Calculated properties

* hexagonal Bi1 Pd1 (P63/mmc), (10-10) slab, slab: large: RPBE adsorption energy of O by RPBE 1.60 eV